Simulation summary

We ran r2SCAN+rVV10 on Ga2 Mg2 S5 (P-3m1, trigonal) (absolute temperature 300 K) and found that its phononic part of the thermal conductivity for heat flow along the crystallographic a axis is 14 W/(m·K), its lattice contribution to the b-axis thermal conductivity is 14 W/(m·K) and its lattice thermal conductivity along the c axis is 1.5 W/(m·K).

When O4 Rb2 Zn3 (C2/c, monoclinic) (absolute temperature 300 K) is calculated with r²SCAN, the lattice thermal conductivity is 2.5 W/(m·K), the κ<sub>lat</sub> without phonon-isotope scattering is 2.5 W/(m·K), the lattice thermal conductivity κ<sub>L</sub> for 100 nm grains is 1.9 W/(m·K), the phononic thermal diffusivity is 1.1 mm²/s, the C<sub>V</sub> per unit volume is 2.31 MJ/(m³ K) and the C<sub>v</sub>-weighted anharmonic phonon linewidth as % of frequency is 2.6.

When La3 O12 Sc4 Y1 (Pm, monoclinic) (absolute temperature 300 K) is calculated with r²SCAN, the phononic part of the thermal conductivity for heat flow along the crystallographic a axis is 4.2 W/(m·K), the lattice contribution to the b-axis thermal conductivity is 4.0 W/(m·K) and the lattice thermal conductivity along the c axis is 3.5 W/(m·K).

When As2 Mn2 Sr1 (I4/mmm, tetragonal) (absolute temperature 600 K) is calculated with r²SCAN, the lattice thermal conductivity is 1.5 W/(m·K), the κ<sub>lat</sub> without phonon-isotope scattering is 1.5 W/(m·K), the lattice thermal conductivity κ<sub>L</sub> for 100 nm grains is 1.3 W/(m·K), the phononic thermal diffusivity is 0.79 mm²/s, the C<sub>V</sub> per unit volume is 1.87 MJ/(m³ K) and the C<sub>v</sub>-weighted anharmonic phonon linewidth as % of frequency is 4.1.

When Dy2 S4 Sr1 (Pnma, orthorhombic) (absolute temperature 300 K) is calculated with r²SCAN, the phononic part of the thermal conductivity for heat flow along the crystallographic a axis is 1.3 W/(m·K), the lattice contribution to the b-axis thermal conductivity is 3.7 W/(m·K) and the lattice thermal conductivity along the c axis is 1.9 W/(m·K).

When S4 Sc2 Sr1 (Pnma, orthorhombic) (absolute temperature 600 K) is calculated with r²SCAN, the phononic part of the thermal conductivity for heat flow along the crystallographic a axis is 1.5 W/(m·K), the lattice contribution to the b-axis thermal conductivity is 3.0 W/(m·K) and the lattice thermal conductivity along the c axis is 1.5 W/(m·K).

When Al2 As1 Cu1 Se2 (I-4m2, tetragonal) (absolute temperature 300 K) is calculated with r²SCAN, the phononic part of the thermal conductivity for heat flow along the crystallographic a axis is 10 W/(m·K), the lattice contribution to the b-axis thermal conductivity is 10 W/(m·K) and the lattice thermal conductivity along the c axis is 4.8 W/(m·K).

We ran r²SCAN on Ba1 O6 Sb2 (P-31m, trigonal) (absolute temperature 300 K) and found that its phononic part of the thermal conductivity for heat flow along the crystallographic a axis is 10 W/(m·K), its lattice contribution to the b-axis thermal conductivity is 10 W/(m·K) and its lattice thermal conductivity along the c axis is 4.0 W/(m·K).

We ran r²SCAN on MnCr2S4 (C2/m) (at 600 K) and found that its lattice thermal conductivity is 2.8 W/(m·K), its κ<sub>lat</sub> without phonon-isotope scattering is 2.8 W/(m·K), its lattice thermal conductivity κ<sub>L</sub> for 100 nm grains is 2.3 W/(m·K), its phononic thermal diffusivity is 1.2 mm²/s, its C<sub>V</sub> per unit volume is 2.31 MJ/(m³ K) and its C<sub>v</sub>-weighted anharmonic phonon linewidth as % of frequency is 3.5.

When tetragonal PdF<sub>2</sub> (absolute temperature 300 K) is calculated with r²SCAN, the lattice thermal conductivity is 11 W/(m·K), the κ<sub>lat</sub> without phonon-isotope scattering is 11 W/(m·K), the lattice thermal conductivity κ<sub>L</sub> for 100 nm grains is 7.8 W/(m·K), the phononic thermal diffusivity is 4.1 mm²/s, the C<sub>V</sub> per unit volume is 2.60 MJ/(m³ K) and the C<sub>v</sub>-weighted anharmonic phonon linewidth as % of frequency is 1.7.

When K1 S4 Si1 Yb1 (P2<sub>1</sub>, monoclinic) (absolute temperature 600 K) is calculated with r²SCAN, the phononic part of the thermal conductivity for heat flow along the crystallographic a axis is 0.78 W/(m·K), the lattice contribution to the b-axis thermal conductivity is 0.63 W/(m·K) and the lattice thermal conductivity along the c axis is 0.36 W/(m·K).

When I2 O1 Pa1 (R3m, rhombohedral) (absolute temperature 600 K) is calculated with r2SCAN+rVV10, the phononic part of the thermal conductivity for heat flow along the crystallographic a axis is 4.2 W/(m·K), the lattice contribution to the b-axis thermal conductivity is 4.2 W/(m·K) and the lattice thermal conductivity along the c axis is 0.52 W/(m·K).

When Bi6 O12 Te1 (R-3, rhombohedral) (absolute temperature 600 K) is calculated with r2SCAN+rVV10, the phononic part of the thermal conductivity for heat flow along the crystallographic a axis is 1.2 W/(m·K), the lattice contribution to the b-axis thermal conductivity is 1.2 W/(m·K) and the lattice thermal conductivity along the c axis is 2.0 W/(m·K).

When Cu2 Se3 Ti1 (C2/m, monoclinic) (absolute temperature 300 K) is calculated with r²SCAN, the phononic part of the thermal conductivity for heat flow along the crystallographic a axis is 2.1 W/(m·K), the lattice contribution to the b-axis thermal conductivity is 2.9 W/(m·K) and the lattice thermal conductivity along the c axis is 1.8 W/(m·K).

When Fe2 Ni1 O12 P3 (R-3c, rhombohedral) (absolute temperature 600 K) is calculated with r2SCAN+U (remark: metallic, and in good metals electrons carry most of the heat; the lattice part leaves out scattering by electrons, so may be too high), the lattice thermal conductivity is 1.5 W/(m·K), the κ<sub>lat</sub> without phonon-isotope scattering is 1.5 W/(m·K), the lattice thermal conductivity κ<sub>L</sub> for 100 nm grains is 1.4 W/(m·K), the phononic thermal diffusivity is 0.49 mm²/s, the C<sub>V</sub> per unit volume is 3.04 MJ/(m³ K) and the C<sub>v</sub>-weighted anharmonic phonon linewidth as % of frequency is 7.4.

We ran r²SCAN on Ge1 Ir1 (Pnma, orthorhombic) (absolute temperature 600 K) (remark: metallic, and in good metals electrons carry most of the heat; by r2SCAN, their part is 21 W/(m K) at 300 K; the lattice part leaves out scattering by electrons, so may be too high) and found that its phononic part of the thermal conductivity for heat flow along the crystallographic a axis is 2.7 W/(m·K), its lattice contribution to the b-axis thermal conductivity is 1.4 W/(m·K) and its lattice thermal conductivity along the c axis is 2.2 W/(m·K).

When Ba1 O6 Pd1 Rh1 (P312, trigonal) (absolute temperature 600 K) is calculated with r²SCAN, the phononic part of the thermal conductivity for heat flow along the crystallographic a axis is 3.4 W/(m·K), the lattice contribution to the b-axis thermal conductivity is 3.4 W/(m·K) and the lattice thermal conductivity along the c axis is 1.4 W/(m·K).

We ran r²SCAN on CuPS3 (P42/mnm) (at 300 K) and found that its phononic part of the thermal conductivity for heat flow along the crystallographic a axis is 3.2 W/(m·K), its lattice contribution to the b-axis thermal conductivity is 3.2 W/(m·K) and its lattice thermal conductivity along the c axis is 3.9 W/(m·K).

When Al1 Fe1 S7 Tb3 (P6<sub>3</sub>, hexagonal) (absolute temperature 300 K) is calculated with r²SCAN, the lattice thermal conductivity is 0.70 W/(m·K), the κ<sub>lat</sub> without phonon-isotope scattering is 0.70 W/(m·K), the lattice thermal conductivity κ<sub>L</sub> for 100 nm grains is 0.61 W/(m·K), the phononic thermal diffusivity is 0.38 mm²/s, the C<sub>V</sub> per unit volume is 1.83 MJ/(m³ K) and the C<sub>v</sub>-weighted anharmonic phonon linewidth as % of frequency is 7.2.

When Cu2 F6 Fe1 (P2<sub>1</sub>/c, monoclinic) (absolute temperature 300 K) is calculated with r2SCAN+U, the phononic part of the thermal conductivity for heat flow along the crystallographic a axis is 2.6 W/(m·K), the lattice contribution to the b-axis thermal conductivity is 2.2 W/(m·K) and the lattice thermal conductivity along the c axis is 4.0 W/(m·K).

When gamma′-GaSe (absolute temperature 600 K) is calculated with r2SCAN+rVV10, the lattice thermal conductivity is 6.8 W/(m·K), the κ<sub>lat</sub> without phonon-isotope scattering is 6.9 W/(m·K), the lattice thermal conductivity κ<sub>L</sub> for 100 nm grains is 4.2 W/(m·K), the phononic thermal diffusivity is 4.1 mm²/s, the C<sub>V</sub> per unit volume is 1.66 MJ/(m³ K) and the C<sub>v</sub>-weighted anharmonic phonon linewidth as % of frequency is 1.7.

We ran r²SCAN on chalcopyrite AgGaS2 (I-42d) (at 300 K) and found that its lattice thermal conductivity is 1.1 W/(m·K), its κ<sub>lat</sub> without phonon-isotope scattering is 1.1 W/(m·K), its lattice thermal conductivity κ<sub>L</sub> for 100 nm grains is 0.81 W/(m·K), its phononic thermal diffusivity is 0.60 mm²/s, its C<sub>V</sub> per unit volume is 1.75 MJ/(m³ K) and its C<sub>v</sub>-weighted anharmonic phonon linewidth as % of frequency is 3.5. Measurements on it find a thermal conductivity of 1.4 W/(m K) (chalcopyrite).

We ran r²SCAN on La3BS6 (Cmc21) (at 300 K) and found that its lattice thermal conductivity is 2.3 W/(m·K), its κ<sub>lat</sub> without phonon-isotope scattering is 2.3 W/(m·K), its lattice thermal conductivity κ<sub>L</sub> for 100 nm grains is 1.5 W/(m·K), its phononic thermal diffusivity is 1.6 mm²/s, its C<sub>V</sub> per unit volume is 1.49 MJ/(m³ K) and its C<sub>v</sub>-weighted anharmonic phonon linewidth as % of frequency is 1.9.

We ran r²SCAN on Ag1 Ga1 Mg2 S4 (I-42m, tetragonal) (absolute temperature 600 K) and found that its lattice thermal conductivity is 1.6 W/(m·K), its κ<sub>lat</sub> without phonon-isotope scattering is 1.6 W/(m·K), its lattice thermal conductivity κ<sub>L</sub> for 100 nm grains is 1.2 W/(m·K), its phononic thermal diffusivity is 0.87 mm²/s, its C<sub>V</sub> per unit volume is 1.82 MJ/(m³ K) and its C<sub>v</sub>-weighted anharmonic phonon linewidth as % of frequency is 4.8.